Simulation summary

Calculations on hexagonal Zr7MoB16 (space group P6/mmm) with r2SCAN meta-GGA yield a net moment per formula unit of 0.00 μB. With r2SCAN meta-GGA, we obtain for Na3CaPu2S6 (space group C2/m) a magnetic moment of 9.0 μB/formula unit. With r²SCAN+U, we obtain for monoclinic Fe2VO3(PO4) (space group Cm) a magnetic moment of 8.00 μB per formula unit. With HSE06 hybrid DFT, we obtain for alpha-lithium aluminum hydride a magnetic moment of 0.00 μB/formula unit. With r2SCAN meta-GGA, we obtain for tetragonal CePu2PN5 (space group I4/mcm) a total magnetic moment per formula unit of 10.00 μB. Calculations on Fe9Ge3O16 (space group C2) with r2SCAN meta-GGA yield a net magnetic moment of 28.0 μB per formula unit. Calculations on monoclinic YInS3 (space group P21/m) with r²SCAN+rVV10 yield a magnetic moment of 0.00 μB/formula unit. Calculations on tetragonal SrHgBr4 (space group I41/a) with r²SCAN+rVV10 yield a total magnetic moment of 0.00 μB/formula unit.